{"formula": "Fm-3m Pb(110) on Cc Cu2SiS3(010)", "xc": "r2SCAN+rVV10 with HSE06 band edges", "remark": "this method failed a lab check: a barrier's change between two metals on one substrate", "electron Schottky barrier [eV]": 1.64, "hole Schottky barrier [eV]": 0.87}